Simulation summary

rhombohedral Tl2HgAu4 (space group #166) | DFT-r2SCAN | mass density 14.58 g/cm^3 | E_coh per atom 2.62 eV per atom | DOS at EF 0.379 per eV per atom
tetragonal ordered NaMg0.5Hg0.5Sn (space group #123) | r²SCAN+rVV10 | mass density 5.83 g/cm^3 | energy relative to competing phases 60 meV/atom | E_coh per atom 2.17 eV per atom | DOS at EF 0.33 per eV per atom
CsSrSb (space group P4/nmm) | DFT-r2SCAN | mass density 3.91 g/cm^3 | energy relative to competing phases -69 meV/atom | E_coh per atom 2.68 eV per atom
chalcopyrite silver indium disulfide (space group #122) | DFT-PBE | mass density 4.71 g/cm^3 | energy relative to competing phases -48 meV/atom | E_coh per atom 3.18 eV per atom; vs experiment: density 5 g/cm³ (chalcopyrite, X-ray)
tetragonal BiPO4 (bismuth orthophosphate) (space group #141) | DFT-r2SCAN | mass density 6.43 g/cm^3 | energy relative to competing phases 31 meV/atom | E_coh per atom 4.90 eV per atom; vs experiment: BiPO4 (P21/m): density 6.323 g/cm³
tetragonal InCd2Pt2 (space group #127) | DFT-r2SCAN | mass density 12.59 g/cm^3 | energy relative to competing phases 86 meV/atom | E_coh per atom 3.57 eV per atom | DOS at EF 0.32 per eV per atom
orthorhombic CdAgTlSe2 (space group #26) | r²SCAN+rVV10 | mass density 7.46 g/cm^3 | energy relative to competing phases 48 meV/atom | E_coh per atom 2.88 eV per atom
PbAc2MnO6 (space group P21/c) | DFT-HSE06 | mass density 9.11 g/cm^3 | energy relative to competing phases 114 meV/atom
orthorhombic CuLi5S3 (space group #44) | DFT-r2SCAN | mass density 2.41 g/cm^3 | energy relative to competing phases 13 meV/atom | E_coh per atom 3.58 eV per atom
orthorhombic CoCl2 (cobaltous chloride) (space group #74) | r²SCAN+rVV10 | mass density 3.53 g/cm^3 | energy relative to competing phases 11 meV/atom | E_coh per atom 3.60 eV per atom; vs experiment: CoCl2 (R-3m): cohesive energy 3.42 eV per atom (heats of formation); CoCl2 (hexagonal, R-3m): density 3.36 g/cm³ (298 K)
tetragonal AlCaH (space group #129) | DFT-r2SCAN | mass density 1.92 g/cm^3 | energy relative to competing phases 212 meV/atom | E_coh per atom 2.98 eV per atom | DOS at EF 0.34 per eV per atom
orthorhombic CrAg3O4 (space group #38) | r²SCAN+U | mass density 6.21 g/cm^3 | energy relative to competing phases 104 meV/atom
tetragonal TiCaLi2O4 (space group #121) | DFT-r2SCAN | mass density 3.10 g/cm^3 | energy relative to competing phases 25 meV/atom | E_coh per atom 5.59 eV per atom
monoclinic SbAs7 (space group #6) | r²SCAN+rVV10 | mass density 5.47 g/cm^3 | energy relative to competing phases 19 meV/atom | E_coh per atom 3.01 eV per atom
Zn2NBr (space group Pna21) | r²SCAN+rVV10 | mass density 5.29 g/cm^3 | energy relative to competing phases -101 meV/atom | E_coh per atom 2.93 eV per atom
orthorhombic Al11Ho3 (space group #71) | DFT-PBE | mass density 4.85 g/cm^3 | energy relative to competing phases 44 meV/atom | DOS at EF 0.34 per eV per atom